{"compound": "La6Mg2CoNi", "space_group": "I4/m", "method": "r²SCAN", "bulk modulus [GPa]": 36}
{"compound": "In2MgO6Sn", "space_group": "R3, no. 146", "system": "for T = 600 K", "method": "r²SCAN", "lattice thermal conductivity within one 100 nm grain (a) [W/(m K)]": 3.3, "lattice thermal conductivity within one 100 nm grain (b) [W/(m K)]": 3.3, "lattice thermal conductivity within one 100 nm grain (c) [W/(m K)]": 3.2}
{"compound": "orthorhombic CrO4V", "space_group": "Cmcm, no. 63", "method": "r2SCAN with spin–orbit coupling", "magnetic anisotropy constant [MJ/m³]": 0.058, "magnetic anisotropy energy [meV per magnetic atom]": 0.025}
{"compound": "AgCl6Li2Mn", "space_group": "P1, no. 1", "method": "r2SCAN+U", "field gradient Vzz (Ag) [×10²¹ V/m²]": -4.79, "field gradient's asymmetry (Ag)": 0.09, "field gradient Vzz (Mn) [×10²¹ V/m²]": -1.72, "field gradient's asymmetry (Mn)": 0.25, "quadrupole coupling size (Mn) [MHz]": 13.7, "highest NQR line (Mn) [MHz]": 4.06}
{"compound": "Bi4Te3Se3", "space_group": "R3m", "system": "interstitial O", "method": "r2SCAN+rVV10, against HSE06's band edges", "defect's acceptor level, above the valence-band top [eV]": 0.38, "defect's deepest level, from the nearer band edge [eV]": 0.26}
{"compound": "SbTa3", "space_group": "P4/mmm, no. 123", "method": "r²SCAN", "states at the Fermi level [per eV per atom]": 0.51}
{"compound": "Li2Ga2SeS3", "space_group": "C2", "method": "HISS+SOC", "calculated band gap [eV]": 4.49}
{"compound": "LaMnPdSi2", "space_group": "I-4m2, no. 119", "method": "r²SCAN", "mean spins with what they induce (Mn) [μB]": 4.04}
{"compound": "(110) spinel Ga2MgO4 surface", "system": "terminated by half a layer of O, with half a layer of Ga, half a layer of O and MgGaO2 beneath, from the bulk band edges", "method": "r²SCAN", "surface electron affinity [eV]": 3.47}
{"compound": "GeP2Zn", "space_group": "P-4m2, no. 115", "measured": "GeP2Zn (I-42d): band gap 2.2 eV", "method": "evGW0", "calculated band gap [eV]": 1.10}
{"compound": "CrIrO4", "space_group": "I41md, no. 109", "method": "r2SCAN+U", "states at the Fermi level per eV per atom of its element (Cr 3d)": 0.32, "states at the Fermi level per eV per atom of its element (Ir 5d)": 0.70, "states at the Fermi level per eV per atom of its element (O 2p)": 0.24}
{"compound": "Cl6CsGeTl", "space_group": "P312, no. 149", "method": "GGA-PBEsol", "elastic constant C33 [GPa]": 14.08, "elastic constant C44 [GPa]": 5.66, "Poisson's ratio (Hill average)": 0.406, "longitudinal speed of sound in a polycrystal [km/s]": 2.277, "transverse speed of sound in a polycrystal [km/s]": 0.904, "elastic Debye temperature [K]": 93.73}
{"compound": "Ti4Co2Pt3", "space_group": "P-3m1", "method": "r2SCAN with spin–orbit coupling", "bound on the energy product [kJ/m³]": 21, "spin magnetisation [T]": 0.33}
{"compound": "MoN2", "space_group": "P63/mmc", "system": "at 600 K", "method": "r²SCAN", "lattice thermal conductivity within one 100 nm grain (a) [W/(m K)]": 33, "lattice thermal conductivity within one 100 nm grain (b) [W/(m K)]": 33, "lattice thermal conductivity within one 100 nm grain (c) [W/(m K)]": 28}
{"compound": "C3H5N2O4PZn", "space_group": "P21/c, no. 14", "method": "HSE06", "calculated least direct gap [eV]": 6.13, "calculated band gap with spin-orbit coupling [eV]": 5.96}
{"compound": "AsB2Mo5", "space_group": "I4/mcm, no. 140", "method": "r²SCAN", "bulk modulus [GPa]": 270}